compound & symmetry & system & functional & result \\
\hline
Sn$_{3}$GeO$_{8}$ & C222, orthorhombic & In$_{Sn}$ defect (site 2 of 2), 1 in 9 & AM05 & net spin moment of the cell 0.998 μB; largest spin moment on one atom 0.100 μB \\
SrBi$_{2}$O$_{6}$ & P6$_{3}$/mcm, hexagonal & (10-10) surface plane, terminated by half a plane of SrO$_{2}$ over Bi, from the bulk band edges & hybrid DFT (HSE06) & surface ionization energy 8.31 eV \\
Co3Pt & C2/m & - & DFT (r2SCAN) & volume 12.1 Å³ per atom \\
La$_{2}$Ru$_{3}$ & Fdd2, orthorhombic & - & DFT (r2SCAN) & unscreened plasma energy of free electrons 1.61 eV; least unscreened plasma energy over polarisations 1.13 eV; lowest plasmon 9.82 eV; sunlight absorbed by an opaque piece 40 %; daylight through a 10 nm film 15 %; width of hyperbolic range 0.00 eV \\